Calculated properties

formula; symmetry; theory; result
CrCa2AsO6; P2_1/m; r2SCAN+U; "11 component of the elastic stiffness tensor in Voigt notation 300 GPa; 12 component of the elastic stiffness tensor in Voigt notation 124 GPa; 13 component of the elastic stiffness tensor in Voigt notation 125 GPa; 22 component of the elastic stiffness tensor in Voigt notation 326 GPa; 23 component of the elastic stiffness tensor in Voigt notation 114 GPa; 33 component of the elastic stiffness tensor in Voigt notation 293 GPa"
C8H12O2; P2_1; r2SCAN+rVV10; "44 component of the elastic stiffness tensor in Voigt notation 4.0 GPa; 55 component of the elastic stiffness tensor in Voigt notation 8.9 GPa; 66 component of the elastic stiffness tensor in Voigt notation 9.7 GPa; 15 component of the elastic stiffness tensor in Voigt notation 9.8 GPa; 25 component of the elastic stiffness tensor in Voigt notation 1.5 GPa; 35 component of the elastic stiffness tensor in Voigt notation 0.3 GPa"